HSE06 hybrid DFT gives pyrochlore Mn₂Sc₂O₇ a volume of the conventional unit cell (88 atoms) of 872.1 Å³.
DFT (PBEsol) gives fergusonite YNbO₄ a volume of the conventional unit cell of 289.9 Å³ and a number of formula units Z of 4.
PBEsol+U+D3(BJ)-ATM gives ZrTiSe₄ [Pmmn, No. 59] (remark: doubtful: it relaxed to a cell whose proportions differ from the given one's by over 8%) a volume of the conventional unit cell of 277.2 Å³ and a number of formula units Z of 2.
PBE+SOC predicts that rock-salt GeS [Fm3̄m, No. 225] has a volume of the conventional unit cell (Z = 4) of 160.4 Å³ and a volume per atom of 20.06 Å³.
r2SCAN+rVV10 predicts that KMgI₂Cl [P2₁/m, No. 11] has a volume of the conventional unit cell (10 atoms) of 337.4 Å³.
DFT (PBEsol) gives BaLaAlO4 [I4mm] a volume of the conventional unit cell of 186.4 Å³ and a number of formula units Z of 2.
DFT (PBEsol) predicts that ZnSe [Fm3̄m, No. 225] has a volume of the conventional unit cell of 146.9 Å³ and a number of formula units Z of 4.
PET-MAD-S 1.6 (machine-learned potential) predicts that LiAgCl₃ [R3c, No. 161] has a volume of the conventional unit cell (hexagonal axes) of 636.0 Å³, a number of atoms in the cell of 30 and a volume per atom of 21.20 Å³.